La2Al3Ge [P-6m2, #187]; r²SCAN; formation energy -0.65 eV/atom
Cs2CuFe3F12 [P-1, #2]; r²SCAN+U; formation energy -2.65 eV/atom
BaSrIn2Ge2 [P-3m1, #164]; r²SCAN; formation energy -0.58 eV/atom
CoSc2VN4 [P-1]; r²SCAN; formation energy -1.36 eV/atom